Simulation summary

We ran PBEsol on TiHf3N2 [Amm2] and found that its conventional cell volume is 171.4 Å³ and its number of formula units Z is 2.
We ran PET-MAD-S 1.6 (machine-learned potential) on AlNaSe2 [I4/mcm] and found that its cell volume is 370.0 Å³, its number of formula units Z is 4 and its volume per atom is 23.13 Å³.
We ran PBEsol on Al7PSb6 [I-4m2] and found that its conventional cell volume (Z = 2) is 781.1 Å³ and its volume per atom is 27.90 Å³.
We ran r2SCAN on K3Ag3Bi2 [P-6m2] and found that its unit cell volume (Z = 1) is 253.4 Å³.